## Ba2CuReO6 (space group R-3m)
r2SCAN meta-GGA results
unit-cell volume (hexagonal axes): 835.8 Å³
number of formula units Z: 6
volume per atom: 13.93 Å³

## Ba2O5Sc2 (space group P4/mmm)
B3LYP results
unit-cell volume (Z = 1): 145.3 Å³

## Nb7Ta4 (space group P-1)
r2SCAN meta-GGA results
unit-cell volume: 198.4 Å³
number of formula units Z: 1
volume per atom: 18.04 Å³

## CuZr (space group Cm)
EAM (force field) results
remark: doubtful: it relaxed to a cell whose proportions differ from the given one's by over 8%
unit-cell volume: 291.0 Å³
number of atoms in the cell: 16
volume per atom: 18.19 Å³

## Bi6F22Ti (space group P-1)
r2SCAN meta-GGA results
unit-cell volume: 442.8 Å³
number of atoms in the cell: 29

## CaHfO3 (space group Cmcm)
r2SCAN meta-GGA results
unit-cell volume: 248.6 Å³
number of atoms in the cell: 20
volume per atom: 12.43 Å³

## Er2LiNi2 (space group P4/mbm)
r2SCAN meta-GGA results
unit-cell volume: 188.7 Å³
number of formula units Z: 2

## AsSbSr4 (space group Cmcm)
HSE06 hybrid DFT results
unit-cell volume (24 atoms): 852.7 Å³

## Fe4HfZr (space group F-43m)
GGA-PBE results
unit-cell volume: 344.2 Å³
number of formula units Z: 4
volume per atom: 14.34 Å³

## Ti4Si3O (space group Cmmm)
HSE12s results
unit-cell volume (Z = 2): 236.6 Å³

## Li2MoO4 (space group P-1)
r2SCAN meta-GGA results
unit-cell volume: 187.3 Å³
number of atoms in the cell: 14

## In2Ga3P3As2 (space group R3m)
GGA-PBEsol results
unit-cell volume (hexagonal axes, 30 atoms): 696.4 Å³